DFT results

With PET-OMAD-S (machine-learned potential), we obtain for InAl5As3Sb3 [P3m1] a heat of formation of -0.2 eV/atom.